At the LDA level, SnZnTe$_2$ (space group R$\bar{3}$m) shows a cell volume (hexagonal axes, Z = 3) of 312.3 Å³.